According to r2SCAN+rVV10, C4H4Li2O6 (space group Cc) has a bulk over shear modulus of 2.04, a longitudinal sound speed of 5.45 km/s, a transverse sound speed of 2.97 km/s, a mean sound speed of 3.31 km/s, a Debye temperature of 475 K and a minimum lattice thermal conductivity of 1.5 W/(m K).